PBEsol run on GeSiSn₂ (No. 115) finished: volume of the conventional unit cell = 110.9 Å³, number of atoms in the cell = 4, volume per atom = 27.72 Å³
r²SCAN run on SSc₂Si (No. 166) finished: unit-cell volume (hexagonal axes, Z = 3) = 230.4 Å³, volume per atom = 19.20 Å³
SevenNet-0 (machine-learned potential) run on manganese indium zinc nitride Mn₆InZnN₂ (No. 123) finished: unit cell volume = 116.3 Å³, number of atoms in the cell = 10
PBE0 run on beta-CN₂Sr finished: unit cell volume (hexagonal axes, Z = 3) = 206.9 Å³, volume per atom = 17.24 Å³
r²SCAN run on Pd-Au compound Pd₄Au (No. 71) finished: unit cell volume (Z = 2) = 154.6 Å³
HSE06+D3 run on tetragonal LaC2 (I4/mmm) finished: volume of the conventional unit cell = 98.28 Å³, number of formula units Z = 2
PBEsol run on Pd3Te2 (Cmcm) finished: volume of the unit cell (Z = 4) = 383.4 Å³
r²SCAN run on Heusler Cu₂InSc finished: unit cell volume (Z = 4) = 257.4 Å³, volume per atom = 16.09 Å³
LDA run on zirconium titanium sulfide ZrTi₃S₈ (No. 166) finished: cell volume V (hexagonal axes) = 678.4 Å³, number of formula units Z = 3
r²SCAN run on platinum tin oxide PtSnO₄ (No. 13) finished: unit-cell volume (12 atoms) = 136.4 Å³
PBEsol run on Y-Hg compound YHg (No. 221) finished: volume of the conventional unit cell = 47.96 Å³, number of formula units Z = 1
rigid-ion Morse (force field) run on barium zirconium oxide Ba₄Zr₃O₁₀ (No. 139) finished: volume of the conventional unit cell (34 atoms) = 534.4 Å³, volume per atom = 15.72 Å³
r²SCAN run on N₃O₆Sc₇ (No. 162) finished: cell volume V (16 atoms) = 195.8 Å³, volume per atom = 12.24 Å³
r2SCAN+rVV10 run on BiIS (No. 109) finished: cell volume = 814.8 Å³, number of formula units Z = 8
r²SCAN run on PrPdSb (F-43m) finished: unit-cell volume (Z = 4) = 309.0 Å³, volume per atom = 25.75 Å³
PBEsol run on Hf-Ni compound Hf₂Ni (No. 140) finished: unit-cell volume (Z = 4) = 206.3 Å³